Simulation summary

formula	space group	system	experiment	functional	remark	result
diamond cubic Si	Fd-3m	Pt on Si's site next to Te on Si's site	-	HSE06	another spin is within 0.1 eV	total spin moment for q = 0 0 μB
K2ZnSn2Se6	P4/ncc	-	K2ZnSn2Se6 (tetragonal): band gap = 1.71 eV	PBE0	-	theoretical band gap 3.28 eV
Cd2 O6 Sn3 Zn1	No. 99	4 GPa	-	rev-vdW-DF2	-	volume change -10.82 %
Al2 O5 Sr2	No. 61	-	-	HSE06	-	enthalpy of formation -3.07 eV atom⁻¹
B2 CoGa	-	uniaxial [001] strain of -1%	-	LAK	-	E_strained − E_unstrained 0.609 meV per atom; applied uniaxial stress (σ > 0 for tension) -1.426 GPa
Al3 Co4 Lu1 Y4(023) slab	No. 63	-	-	r2SCAN	-	surface formation energy 1.28 J/m^2
Al4 Mo2 Zr1	No. 139	-	-	r2SCAN with the coupling to phonons	-	electronic heat capacity coefficient calculated with r2SCAN, after any correction for spin-orbit interaction 9.03 mJ/(mol K²)
Fe3 In2 Ti1	No. 123	-	-	PET-OMat-S (machine-learned potential)	-	bulk modulus K 76 GPa
Mg1 Os1 Se4	No. 33	-	-	r2SCAN	-	volume 19.9 A^3/atom
Ta2W5Mo5	C2/m	-	-	r2SCAN	-	unscreened Drude plasma energy 6.49 eV; minimum unscreened plasma energy over polarizations 6.20 eV; lowest-energy plasmon 15.34 eV; localised surface plasmon Q factor (−ε1/ε2) for 633 nm light 0.01; solar absorptance at zero transmittance 36 %; daylight transmittance of a 10 nm film 17 %
Be1 K2 Se2	No. 72	-	-	r2SCAN+SOC	-	spin splitting ΔEVB 0.00 meV; valence-band linear Rashba/Dresselhaus spin-splitting coefficient 0.00 eV Å; spin splitting ΔCB 0.00 meV; conduction-band spin-splitting coefficient α 0.00 eV Å
Ba1 Cd1 Sb2	No. 139	electron carriers	-	r2SCAN+SOC	The undoped crystal's own electrons and holes change the coefficient by 10 μV/K or more up to 10²⁰ per cm³ at 300 K, up to 10²⁰ at 600 K and up to 10²⁰ at 900 K, and the second set's often at heavier doping and lower temperature too. Those values hang on the overlap, and on giving electrons and holes the same relaxation time. r2SCAN can close a real gap	absolute Seebeck coefficient S(T = 300 K) at doping level N = 1e+19 cm⁻³ -2 μV K⁻¹